Simulation summary

MnCo₂As [I4̄]
functional: r²SCAN
formation energy from the elements: -0.1 eV per atom

CaZn₃O₄ [Amm2]
functional: r²SCAN
remark: signs depend on the cell's orientation
SHG coefficient d32: -5.41 pm/V
SHG coefficient d31: 2.47 pm/V
SHG coefficient d33: 1.98 pm/V